crystal & space group & case & functional & result \\
\hline
Mn6NiRh & P4/mmm & - & DFT-r2SCAN & rigidity modulus 74.2 GPa; E-modulus 183 GPa; Poisson coefficient 0.23; D$_{calc}$ 7.60 g/cm^3; bulk modulus under hydrostatic loading 115 GPa; universal anisotropy 1.3 \\
Cs2W3O9(TeO3) & P63 & - & r²SCAN+D3 & bulk modulus 61 GPa \\
SrCu$_2$In$_5$ & Immm, orthorhombic & - & DFT-r2SCAN & density of states at the Fermi energy 0.28 per eV per atom \\
Sr$_5$N$_2$Se$_2$ & C2/m, monoclinic & +1.5% biaxial strain in the (001) plane & DFT-HSE06 & m$_e$* 0.27 m0 \\
Ta$_2$NbRu$_2$Cu & P4mm, tetragonal & - & DFT (LDA) & density of electronic states g(E) within roughly 0.2 eV on either side of the Fermi level 0.773 states/eV per atom \\
zirconium(IV) selenide & P6$_3$mc, hexagonal & freestanding sheet, 2 layers & DFT (LDA) & energy of cleavage 0.20 J/m^2 \\
NpAsTe & P21/m & - & r²SCAN+rVV10 & magnetic moment per atom 0.00 Bohr magnetons per atom \\
Mg5Ag6Al & Immm & - & DFT-r2SCAN & calculated bandgap energy 0.00 eV \\
CoSb2O4 & P42/m & - & r²SCAN+U & rigidity modulus 19.2 GPa; E-modulus 51.9 GPa; Poisson coefficient 0.35; D$_{calc}$ 5.60 g/cm^3; bulk modulus under hydrostatic loading 57.4 GPa; universal anisotropy 3.8 \\
BaSr$_2$Te$_3$ & P$\bar{3}$m1, trigonal & - & r²SCAN+rVV10 & EFG tensor eigenvalue V$_{zz}$ for Ba -1.56 ×10²¹ V/m²; η$_Q$(Ba) 0.00; unsigned quadrupole coupling constant (QCC) of Ba 8.88 MHz; frequency of the uppermost Ba NQR line 4.44 MHz; EFG tensor eigenvalue V$_{zz}$ for Sr 0.35 ×10²¹ V/m²; η$_Q$(Sr) 0.00 \\
CsCl-type SmRh (100) on top of cubic NbC (100) & - & - & r²SCAN+rVV10 & interface separation energy 3.32 J/m^2; shortest interfacial contact distance 2.07 angstrom; CPD 0.48 eV \\
Sc$_4$CCl$_6$ & Pbam, orthorhombic & - & DFT-HSE06 & calculated bandgap energy 0.00 eV \\